{"formula": "Cu₁₁Ni", "sg": "P6̄m2, #187", "xc": "DFT (PBEsol)", "cell volume [Å³]": 134.7, "number of atoms in the cell": 12}
{"formula": "Ti₂CSe", "sg": "P6₃/mmc, #194", "xc": "DFT (r2SCAN)", "volume of the unit cell (Z = 2) [Å³]": 107.4}
{"formula": "D0a TiCu₃", "xc": "DFT (r2SCAN)", "unit cell volume [Å³]": 101.3, "number of formula units Z": 2}
{"formula": "Zr4NiCu", "sg": "Cmmm", "xc": "hybrid DFT (HSE06)", "unit cell volume (12 atoms) [Å³]": 227.5}
{"formula": "ScNiSi₃", "sg": "Cmmm, #65", "xc": "DFT (r2SCAN)", "volume of the conventional unit cell [Å³]": 301.6, "number of formula units Z": 4}
{"formula": "Ga₂InN₂Sb", "sg": "Cm, #8", "xc": "HSE12s", "remark": "doubtful: it relaxed to a cell whose proportions differ from the given one's by over 8%", "unit cell volume (Z = 2) [Å³]": 204.3, "volume per atom [Å³]": 17.03}
{"formula": "Hf3S5Te", "sg": "P3m1", "xc": "rev-vdW-DF2", "unit cell volume [Å³]": 208.4, "number of atoms in the cell": 9}
{"formula": "Sr₂EuTaO₆", "sg": "R3̄, #148", "xc": "DFT (r2SCAN)", "volume of the unit cell (hexagonal axes) [Å³]": 435.3, "number of formula units Z": 3}
{"formula": "LaRu4P12", "sg": "Im-3", "xc": "DFT (r2SCAN)", "volume of the conventional unit cell (34 atoms) [Å³]": 528.4}
{"formula": "Cs₄SiTe₄", "sg": "P4̄3m, #215", "xc": "r2SCAN+rVV10", "unit-cell volume [Å³]": 413.9, "number of formula units Z": 1}
{"formula": "HfAuGa", "sg": "P6̄m2, #187", "xc": "DFT (PBE)", "unit-cell volume [Å³]": 111.1, "number of formula units Z": 2}
{"formula": "As₂Te₂S", "sg": "P2₁/c, #14", "xc": "r2SCAN+rVV10", "unit cell volume (Z = 4) [Å³]": 564.8}
{"formula": "HfZrO₄ (HZO)", "sg": "P2₁, #4", "xc": "DFT (PBE)", "unit cell volume (12 atoms) [Å³]": 143.1, "volume per atom [Å³]": 11.92}
{"formula": "Ba₂YInTe₅", "sg": "Cmc2₁, #36", "xc": "r2SCAN+rVV10", "volume of the conventional unit cell (36 atoms) [Å³]": 1304, "volume per atom [Å³]": 36.23}
{"formula": "Na₄NiF₆", "sg": "R3̄c, #167", "xc": "r2SCAN+U", "unit cell volume (hexagonal axes) [Å³]": 794.6, "number of atoms in the cell": 66, "volume per atom [Å³]": 12.04}
{"formula": "Mg2LaZnHg", "sg": "Cmcm", "xc": "PET-OMat-S (machine-learned potential)", "cell volume (Z = 4) [Å³]": 489.5}